Computed values

## LiPaRbS₃ in P2₁/m
r²SCAN+rVV10 results
conduction-band effective mass: 14.00 mₑ

## In₅Ti₂ in P4/mbm
r2SCAN results
real part of the dielectric function at 633 nm: 1.7
ε_2 at 633 nm: 24

## Cl₄I₂Rb₂Th in I4/mmm
HSE06 results
computed E_gap: 5.04 eV

## In₂Pd₅Zn in Pbam
r2SCAN results
n(Pd 4d) per atom summed over filled states: 9.4
Pd 4d-band center vs. E_F (occupied states): -2.96 eV
n(Zn 3d) per atom summed over filled states: 10
Zn 3d-band center vs. E_F (occupied states): -7.28 eV
n(In 5s) per atom summed over filled states: 1.2
In 5s-band center vs. E_F (occupied states): -6.17 eV

## MnCoRuZn in F-43m
r²SCAN + spin-orbit coupling results
MAE per unit volume: -1.72 MJ/m³
magnetocrystalline anisotropy energy: -0.27 meV per magnetic atom

## O₄PtTi in I4₁md
r2SCAN results
volume per atom: 10.7 A^3/atom

## orthorhombic MnNdO₃
r²SCAN+U results
centroid of the phonon DOS: 323 1/cm
θ_D (from mean phonon frequency): 619 K
widest phononic band gap: 0 1/cm
zero-point energy (ZPE): 60.1 meV per atom
gravimetric heat capacity at constant volume (298 K): 0.404 J g⁻¹ K⁻¹

## BLaNRh in P4/nmm
r2SCAN results
G-modulus: 73.0 GPa
E-modulus: 192 GPa
Poisson ratio (ν): 0.32
density: 7.87 g cm⁻³
inverse volume compressibility: 173 GPa
A^U: 0.36

## F₆PdSr₂ in Cmce
r2SCAN results
mean polar LO phonon energy: 42 meV

## LiYMo2O8 in P-1
r2SCAN results
bulk modulus B: 52 GPa

## P-6m2 MoC(10-10) on P63mc AlN(10-10), fit 2
r²SCAN+rVV10 results
d_min (film–substrate): 1.53 angstrom
interface dipole Δ: 1.42 eV

## CoNa₄O₃ in Cc
r²SCAN+U results
C46: 3.7 GPa